We ran LAK on TaSn (space group F4̄3m) and found that its calculated band gap is 0.00 eV. When NaNCO (space group Cmcm) is calculated with GW (G₀W₀@r2SCAN), the calculated band gap is 8.21 eV.